crystal  symmetry  system  method  result  experimental value
α-aluminum hydride (AlH3)  -  at 1.5 GPa  PBEsol  lowest Γ-point phonon frequency excluding acoustic modes (imaginary reported as negative) 285.0 1/cm; mean linear expansion coefficient α at 300 K 7.377 ×10⁻⁶ K⁻¹; CTE perpendicular to c at 300 K 9.063 ×10⁻⁶ K⁻¹; αc at 300 K 4.005 ×10⁻⁶ K⁻¹; macroscopic Grüneisen parameter at 300 K 0.459; Cp at 300 K 39.356 J/(mol K)  AlH3 (hexagonal, R-3c) at ambient pressure: heat capacity 9.61 cal/(mol K) (298.15 K, calorimetry)
Os2NdB2  Fddd, no. 70  -  PET-OMat, quasi-harmonic to first order, at constant pressure (on a structure that the potential relaxed and DFT didn't)  heat capacity at constant pressure at 300 K by a learned potential 102.5 J/(mol K)  -
potassium tetraselenotungstate (K2WSe4)  Pnma, no. 62  element: K  a learned potential, harmonic, at constant volume, on a structure that the potential relaxed and DFT didn't  lattice specific heat Cv at 298 K (harmonic phonons, ML potential) 166.6 J/(mol K)  -
rock-salt strontium telluride (SrTe)  Fm-3m, no. 225  -  PBEsol  mean linear expansion coefficient α at 300 K 15.26 ×10⁻⁶ K⁻¹; macroscopic Grüneisen parameter at 300 K 1.455; Cp at 300 K 49.90 J/(mol K); entropy at 298.15 K 91.70 J/(mol K)  -